formula, symmetry, theory, result
PtY6Se3S2, C2/m, r²SCAN, shear modulus 44.2 GPa; Young's modulus E 112 GPa; Poisson's ratio (μ) 0.27; mass per unit volume 6.11 g cm⁻³; bulk modulus of elasticity 79.9 GPa; universal anisotropic index 0.93
Zn2MgAs2, Ibca, r²SCAN, shear modulus 33 GPa; Young's modulus E 84 GPa
AlIrNiY2, Imm2, r²SCAN, shear modulus 39.4 GPa; Young's modulus E 106 GPa; Poisson's ratio (μ) 0.34; mass per unit volume 7.78 g cm⁻³; bulk modulus of elasticity 112 GPa; universal anisotropic index 0.72
CaAs2O6, P63/mcm, r²SCAN, shear modulus 65 GPa; Young's modulus E 167 GPa
Rh8Mg3La, R3m, r²SCAN, shear modulus 47.0 GPa; Young's modulus E 128 GPa; Poisson's ratio (μ) 0.36; mass per unit volume 8.56 g cm⁻³; bulk modulus of elasticity 155 GPa; universal anisotropic index 0.94
ZnMnSrP, P4/nmm, r2SCAN+rVV10, shear modulus 17.7 GPa; Young's modulus E 47.2 GPa; Poisson's ratio (μ) 0.33; mass per unit volume 4.55 g cm⁻³; bulk modulus of elasticity 47.3 GPa; universal anisotropic index 4.0
VCs3Br6, R-3c, r2SCAN+U+rVV10, shear modulus 5.1 GPa; Young's modulus E 13.4 GPa; Poisson's ratio (μ) 0.30; mass per unit volume 3.84 g cm⁻³; bulk modulus of elasticity 8.9 GPa; universal anisotropic index 2.4
HgMgTe2, P-4m2, r2SCAN+rVV10, shear modulus 13 GPa; Young's modulus E 35 GPa
Ta3Al, Pm-3n, r²SCAN, shear modulus 38.1 GPa; Young's modulus E 107 GPa; Poisson's ratio (μ) 0.40; mass per unit volume 13.6 g cm⁻³; bulk modulus of elasticity 186 GPa; universal anisotropic index 5.9
Sc2SbP, P63/mmc, r²SCAN, shear modulus 51.4 GPa; Young's modulus E 128 GPa; Poisson's ratio (μ) 0.25; mass per unit volume 4.58 g cm⁻³; bulk modulus of elasticity 84.5 GPa; universal anisotropic index 0.47
BiMgZnO6As, P21/m, r²SCAN, shear modulus 41 GPa; Young's modulus E 109 GPa
Cd2Zn2TeSe3, C2, r2SCAN+rVV10, shear modulus 20 GPa; Young's modulus E 54.2 GPa